Computed values

compound & symmetry & method & result \\
\hline
Sc$_{4}$FeBe & P2/m, no. 10 & DFT-r2SCAN & unit-cell volume 236.2 Å³; number of formula units Z 2 \\
ordered AlP$_{0.5}$As$_{0.5}$ & R3m, no. 160 & TM & conventional cell volume (hexagonal axes) 256.8 Å³; number of atoms in the cell 12 \\
FrSnSe$_{2}$S & P-1, no. 2 & r2SCAN+rVV10 & unit cell volume (Z = 2) 327.6 Å³ \\
CsSeO$_{2}$F & P2$_{1}$/m, no. 11 & r2SCAN+rVV10 & unit cell volume 218.4 Å³; number of formula units Z 2 \\
FeBeSi & P4/nmm, no. 129 & DFT-r2SCAN & cell volume V (6 atoms) 59.40 Å³; volume per atom 9.900 Å³ \\
ScZrPd$_{2}$ & P4/mmm, no. 123 & DFT-r2SCAN & conventional cell volume 72.72 Å³; number of formula units Z 1; volume per atom 18.18 Å³ \\
NpIn$_{3}$ & Pm-3m, no. 221 & DFT-PBEsol & cell volume 94.50 Å³; number of formula units Z 1 \\
MnP-type RhSi & - & PET-OMat-S (machine-learned potential) & cell volume V 112.0 Å³; number of atoms in the cell 8 \\